Computed values

formula, space group, method, result
C6H4AgN3O3, #2, r2SCAN+rVV10, elastic constant (C45) -2.8 GPa; elastic constant (C46) 14.7 GPa; elastic constant (C56) -7.8 GPa
VF4, #53, r2SCAN+U+rVV10, elastic constant (C44) 10.9 GPa; elastic constant (C55) 75.0 GPa; elastic constant (C66) 4.2 GPa
C6H8K2O8, #14, r2SCAN+rVV10, elastic constant (C44) 23.9 GPa; elastic constant (C55) 20.4 GPa; elastic constant (C66) 14.0 GPa; elastic constant (C15) -4.5 GPa; elastic constant (C25) -1.0 GPa; elastic constant (C35) -11.8 GPa
CaV4O10, #25, r2SCAN+U and HSE06, elastic constant (C44) 20.7 GPa; elastic constant (C55) 31.9 GPa; elastic constant (C66) 63.6 GPa